Q: What does bond-order (force field) give for ordered Cd$_{0.5}$Zn$_{0.5}$Te [Cm]?
A: The unit cell volume is 488.7 Å³ and the number of atoms in the cell is 16.